Computed values

With r2SCAN+rVV10, we obtain for RbCuPuS3 (space group Cmcm) a conventional cell volume of 583.0 Å³ and a number of formula units Z of 4. With r2SCAN, we obtain for Hf2MoC2N (space group Imm2) a conventional cell volume of 138.7 Å³ and a number of atoms in the cell of 12. Calculations on NaPdPb (space group Fmmm, #69) with PET-OMat-S (machine-learned potential) yield a conventional cell volume of 551.6 Å³ and a number of atoms in the cell of 24. Calculations on TiRh3 (space group Pm-3m) with BLYP yield a conventional cell volume (4 atoms) of 59.68 Å³. With HSE06, we obtain for NaScSi2O6 pyroxene a conventional cell volume of 458.8 Å³ and a number of formula units Z of 4. Calculations on PSeCl (space group P21/m, #11) with optB88-vdW yield a conventional cell volume (Z = 2) of 139.4 Å³. Calculations on Ca2Ta3N6 (space group P63/mcm) with r2SCAN yield a conventional cell volume of 288.9 Å³, a number of formula units Z of 2 and a volume per atom of 13.13 Å³. Calculations on Ni4Os3 (space group I4/mmm, #139) with r2SCAN yield a conventional cell volume (Z = 2) of 169.8 Å³. Calculations on NaCaI3 (space group R3c, #161) with r2SCAN+rVV10 yield a conventional cell volume (hexagonal axes) of 1146 Å³ and a number of formula units Z of 6. With GFN1-xTB (tight binding), we obtain for CuAu-ordered InGaP2 (space group P-4m2) a conventional cell volume of 96.26 Å³, a number of formula units Z of 1 and a volume per atom of 24.06 Å³. Calculations on Ba2ZrTiO6 (space group Fm-3m) with PBE yield a conventional cell volume of 567.9 Å³ and a number of atoms in the cell of 40. Calculations on Li2YMnSe4 (space group P2/m, #10) with r2SCAN yield a conventional cell volume of 169.0 Å³, a number of atoms in the cell of 8 and a volume per atom of 21.13 Å³. With PBE, we obtain for ScLu2AlO6 (space group R3) a conventional cell volume (hexagonal axes, Z = 3) of 349.1 Å³. With HSE06+D3, we obtain for Y2Te3 (space group Immm) a conventional cell volume (10 atoms) of 328.3 Å³. Calculations on WIr2Co (space group Ama2) with rMS-RPBEl yield a conventional cell volume of 214.9 Å³, a number of atoms in the cell of 16 and a volume per atom of 13.43 Å³. Calculations on Nb2InB2 (space group Cmmm) with HSE06 yield a conventional cell volume of 137.0 Å³ and a number of atoms in the cell of 10.